Compound	Space group	Theory	Result
LiZrRhGe	No. 216	r²SCAN	conventional cell volume 241.0 Å³; number of atoms in the cell 16
SrNi2O4	No. 11	r2SCAN+U	conventional cell volume (Z = 4) 336.6 Å³; volume per atom 12.02 Å³
manganese cobaltite	No. 91	r2SCAN+U	conventional cell volume 289.2 Å³; number of formula units Z 4
HfPd2	I4/mmm	DFT-LDA	conventional cell volume (Z = 2) 96.20 Å³
In2Al3As4Sb	No. 44	r²SCAN	conventional cell volume 523.7 Å³; number of formula units Z 2; volume per atom 26.19 Å³
CoPdSi4	No. 166	r²SCAN	conventional cell volume (hexagonal axes) 252.6 Å³; number of formula units Z 3; volume per atom 14.04 Å³
Ni2Co3In3	No. 189	PET-OMat-S (machine-learned potential)	conventional cell volume 123.1 Å³; number of formula units Z 1
2H-germanium	-	SevenNet-l3i5+D3(BJ) (machine-learned potential)	conventional cell volume (4 atoms) 92.44 Å³
BiAsS3	No. 11	r2SCAN+rVV10	conventional cell volume (Z = 2) 242.5 Å³; volume per atom 24.25 Å³
NbAgSi2	P4/nmm	PET-OMat-S (machine-learned potential)	conventional cell volume 127.4 Å³; number of formula units Z 2
CuCN2	R-3m	TM	conventional cell volume (hexagonal axes) 120.0 Å³; number of formula units Z 3
HfSnO4	No. 115	PET-OMAD-S (machine-learned potential)	conventional cell volume 67.34 Å³; number of atoms in the cell 6
NiPdZn2As2	No. 115	HSEsol	conventional cell volume 93.66 Å³; number of formula units Z 1
Ba2PtAl2	R-3m	MACE-MPA-0 (machine-learned potential)	conventional cell volume (hexagonal axes) 528.9 Å³; number of formula units Z 3
Sc2AsBi	P4/mmm	MS2	conventional cell volume (4 atoms) 94.29 Å³
SrLiSF	No. 129	GGA-PBEsol	conventional cell volume (Z = 2) 136.4 Å³; volume per atom 17.05 Å³
sodium perrhenate	No. 88	r2SCAN+rVV10	conventional cell volume (24 atoms) 319.4 Å³; volume per atom 13.31 Å³
Pb4CdS5	No. 79	r²SCAN	conventional cell volume (20 atoms) 510.9 Å³
Sc2GeTe4	No. 119	GGA-PBEsol	conventional cell volume (Z = 2) 391.4 Å³; volume per atom 27.96 Å³
Ga3Al2AsSb4	R3m	r²SCAN	conventional cell volume (hexagonal axes) 837.3 Å³; number of formula units Z 3
InVO4	I41/a	MACE-MPA-0 (machine-learned potential)	conventional cell volume 275.0 Å³; number of formula units Z 4
Rb3Nb2AsSe11	No. 9	r2SCANh	conventional cell volume 2073 Å³; number of formula units Z 4
ZrTiS4	No. 115	PET-OMat-S (machine-learned potential)	conventional cell volume 118.3 Å³; number of formula units Z 1; volume per atom 19.72 Å³
SrCu5As3	No. 63	r²SCAN	conventional cell volume 599.0 Å³; number of formula units Z 4; volume per atom 16.64 Å³
LiFeSe2	No. 166	GGA-PBEsol	conventional cell volume (hexagonal axes) 197.1 Å³; number of atoms in the cell 12; volume per atom 16.42 Å³
Nb2Au	No. 2	r²SCAN	conventional cell volume 107.0 Å³; number of formula units Z 2
In4NPAs2	R3m	GGA-PBEsol	conventional cell volume (hexagonal axes, Z = 3) 577.9 Å³
C12H12F6N4Si	No. 2	r2SCAN+rVV10	conventional cell volume (35 atoms) 311.5 Å³
CaIn8	I4/mmm	r²SCAN	conventional cell volume (18 atoms) 474.3 Å³
IGZO	No. 160	r²SCAN	conventional cell volume (hexagonal axes, 21 atoms) 244.5 Å³; volume per atom 11.64 Å³
Th2Po	No. 129	r2SCAN+rVV10	conventional cell volume (6 atoms) 192.9 Å³
lanthanum(III) sulfate	No. 21	r²SCAN	conventional cell volume (34 atoms) 567.5 Å³